{"formula": "CaS2", "sg": "Pa-3", "xc": "OFR2", "remark": "doubtful: it includes the strain energy of another functional's geometry", "energy per atom referenced to the Pna21 structure [meV atom⁻¹]": 2.44}